compound, space group, system, method, remark, result
NiPdTe₃, "Cmc2₁, no. 36", -, r²SCAN, -, ΔE_hull 46 meV/atom; cohesive energy (E_coh) 3.35 eV atom⁻¹; N(EF) 0.52 per eV per atom; band value of the electronic specific heat coefficient 6.10 mJ/(mol K²); density 8.05 g/cm^3; formation energy E_f calculated with spin–orbit coupling (SOC) -0.236 eV atom⁻¹
CoAl₂, "P6̄2m, no. 189", -, r²SCAN, -, ΔE_hull 106 meV/atom; cohesive energy (E_coh) 4.30 eV atom⁻¹; N(EF) 0.31 per eV per atom; band value of the electronic specific heat coefficient 2.22 mJ/(mol K²); density 4.90 g/cm^3
BaCa₄Cu₂N₄, "P4/ncc, no. 130", -, r²SCAN, -, Cv(50 K) 50 J/(mol K); Cv(100 K) 123 J/(mol K); Cv(200 K) 202 J/(mol K); Cv(298 K) 234 J/(mol K); Cv(600 K) 263 J/(mol K); Cv(1000 K) 270 J/(mol K)
Mg₃MnO₂(BO₃)₂, "C2/m, no. 12", -, r²SCAN+U, -, entropy of lattice vibrations at 50 K 3 J/(mol K); entropy of lattice vibrations at 100 K 24 J/(mol K); entropy of lattice vibrations at 200 K 97 J/(mol K); entropy of lattice vibrations at 298 K 174 J/(mol K); entropy of lattice vibrations at 600 K 360 J/(mol K); entropy of lattice vibrations at 1000 K 521 J/(mol K)
Ba₂TiTaO₆, "P4/mmm, no. 123", same cell size and shape as Ba₂ZrTaO₆, PBEsol+DMFT, -, Sommerfeld parameter γ 19.51 mJ/(mol K²)
MgCo₄P₂, "P4₂/mnm, no. 136", -, r²SCAN, -, ΔE_hull 94 meV/atom; cohesive energy (E_coh) 4.29 eV atom⁻¹; N(EF) 0.58 per eV per atom; band value of the electronic specific heat coefficient 9.59 mJ/(mol K²); density 6.51 g/cm^3
Ti₃Ru₂Ag, "P4/mmm, no. 123", -, r²SCAN, -, ΔE_hull 93 meV/atom; cohesive energy (E_coh) 5.40 eV atom⁻¹; N(EF) 0.70 per eV per atom; band value of the electronic specific heat coefficient 9.84 mJ/(mol K²); density 8.16 g/cm^3
amorphous Zr₀.₄₆Hf₀.₂₄Ti₀.₁₆Lu₀.₁₄O₁.₉₃, -, -, r²SCAN+rVV10, a learned potential made the glass, phonon entropy Sph (T = 300 K) 2.35 k_B per atom; zero-point energy per atom 68.1 meV/atom